Computed values

We ran DFT-r2SCAN on tetragonal AgMg2 [No. 139] and found that its volume of the unit cell (6 atoms) is 116.0 Å³. We ran DFT-PBEsol on rhombohedral Ti2WZrC4 [No. 166] and found that its cell volume V (hexagonal axes, 24 atoms) is 255.3 Å³. We ran DFT-PBE on tetragonal perovskite SnSrO3 and found that its cell volume is 274.1 Å³ and its number of atoms in the cell is 20. When tetragonal Pt3VY2Si4 [No. 115] is calculated with DFT-r2SCAN, the unit cell volume is 172.4 Å³ and the number of atoms in the cell is 10. We ran DFT-r2SCAN on orthorhombic IrGd2O6 [No. 19] and found that its conventional cell volume is 482.4 Å³ and its number of formula units Z is 4. We ran Stillinger-Weber (force field) on orthorhombic CdZn3S3Se [No. 38] and found that its conventional cell volume is 349.0 Å³ and its number of formula units Z is 2. When orthorhombic Pd3Pt2 [No. 71] is calculated with SevenNet-l3i5 (machine-learned potential), the cell volume V is 155.1 Å³ and the number of atoms in the cell is 10. When Cd2HfZrO6 [P4/mmm] is calculated with DFT-r2SCAN, the unit cell volume (10 atoms) is 136.4 Å³. When cubic GaNi2S4 [No. 227] is calculated with optB86b-vdW, the unit cell volume (56 atoms) is 924.9 Å³ and the volume per atom is 16.52 Å³. We ran DFT-HSE06 on trigonal AuNiBa6 [No. 163] and found that its unit cell volume (16 atoms) is 832.6 Å³. When trigonal PtCaTeO6 [No. 149] is calculated with r2SCAN+rVV10, the volume of the conventional unit cell is 116.1 Å³ and the number of formula units Z is 1. When hexagonal CuNb6AsP [No. 174] is calculated with DFT-HSE06, the volume of the conventional unit cell is 146.9 Å³ and the number of atoms in the cell is 9.